First-principles data

We ran derived from AMSET without the carriers' screening of phonons (r2SCAN's bands fitted to HSE06's, with spin-orbit coupling), and from the phonons' Boltzmann equation (r2SCAN+rVV10) on Bi3InSe6 (R3m) and found that its peak n-type ZT at 600 K with the lattice thermal conductivity scaled from 300 K is 0.236.